At the DFT (r2SCAN) level, infinite-layer LaNiO₂ shows a volume of the unit cell of 52.56 Å³ and a number of formula units Z of 1.

According to PBE+D3(BJ), ordered Sb₂TeSe₀.₂₅S₁.₇₅ (Pm) has a volume of the unit cell (20 atoms) of 530.1 Å³.

At the DFT (r2SCAN) level, BaBeSnO₄ (Cm) shows a volume of the unit cell of 223.3 Å³ and a number of formula units Z of 2.

At the PET-OMAD-S (machine-learned potential) level, Zr3Pt3Ge2C (I-4m2) shows a volume of the unit cell (Z = 2) of 328.5 Å³.